First-principles data

NiSc7I12 in R-3 / r2SCAN+rVV10 / volume of the unit cell (hexagonal axes): 1922 Å³ / number of atoms in the cell: 60
Ag1 Cu1 Mg2 Ni2 Y4 in Amm2, orthorhombic / PBEsol / volume of the unit cell (Z = 2): 416.0 Å³ / volume per atom: 20.80 Å³
Gd2 O6 W1 in P2_12_12_1, orthorhombic / r²SCAN / volume of the unit cell: 484.2 Å³ / number of formula units Z: 4 / volume per atom: 13.45 Å³
Ge2 N1 Y4 in I4/mmm, tetragonal / optB86b-vdW / volume of the unit cell (Z = 2): 314.8 Å³ / volume per atom: 22.49 Å³
Mn3 Rh1 in Pm-3m, cubic / HSE06 / volume of the unit cell: 44.55 Å³ / number of atoms in the cell: 4
Ga1 N2 Sc1 in R-3m, rhombohedral / PBEsol / volume of the unit cell (hexagonal axes, 12 atoms): 123.2 Å³
Al1 Bi1 Ga1 Se4 in P4/nnc, tetragonal / r2SCAN+rVV10 / volume of the unit cell (Z = 4): 755.4 Å³ / volume per atom: 26.98 Å³
Ti2FeRh4AlB2 in P4/mbm / r²SCAN / volume of the unit cell (Z = 2): 240.0 Å³